Simulation summary

Q: What does DFT-PBEsol give for beta-LiSn?
A: The conventional cell volume (24 atoms) is 492.7 Å³.

Task: estimate the r2SCAN+U+rVV10 result for triclinic Cl8CrPbSn2 (P-1, no. 2).
Answer: conventional cell volume 335.9 Å³ and number of atoms in the cell 12